Computed values

r2SCAN run on Ag1 Cl6 Cs1 Ir1 (P312) finished: spin-wave bandwidth = 110 meV
r2SCAN run on Al4 Ga1 Rh1 (I4_1/amd) finished: Al 3p electron count per atom (filled states) = 1.9, DOS-weighted average of E − E_F over occupied Al 3p states = -3.65 eV
MACE-MPA-0 (machine-learned potential) run on O1 Ti4 (Pm-3m) finished: arithmetic mean of the Voigt and Reuss shear moduli = 51.71 GPa, E_VRH = 138.3 GPa, C11 = 179.4 GPa, C12 = 122.4 GPa, C44 = 76.94 GPa, polycrystalline Poisson's ratio ν (Hill average) = 0.337
r2SCAN run on NbO2 (P21/c) finished: C46 = -6.8 GPa